First-principles data

1. InZnLa$_4$ (C2/m, no. 12): DFT-r2SCAN E_above_hull 35 meV per atom, cohesive energy (E$_{coh}$) 3.60 eV atom⁻¹, electronic density of states at the Fermi level N(E$_F$) 0.77 per eV per atom, bare electronic specific heat coefficient γ 10.86 mJ/(mol K²), ρ 6.35 g cm⁻³
2. Al$_2$AuPd$_3$ (P2$_1$/m, no. 11): DFT-r2SCAN E_above_hull 0.0 meV per atom, cohesive energy (E$_{coh}$) 4.56 eV atom⁻¹, electronic density of states at the Fermi level N(E$_F$) 0.22 per eV per atom, bare electronic specific heat coefficient γ 3.06 mJ/(mol K²), ρ 10.66 g cm⁻³, formation energy E$_f$ calculated with spin–orbit coupling (SOC) -0.745 eV atom⁻¹